Task: estimate the r2SCAN meta-GGA result for SnV₃ [Pm3̄n].
Answer: volume of the conventional unit cell 127.0 Å³ and number of formula units Z 2

Task: estimate the PET-OMAD-S (machine-learned potential) result for Pt4Al2P3I3 [P3m1].
Answer: volume of the conventional unit cell 247.2 Å³ and number of atoms in the cell 12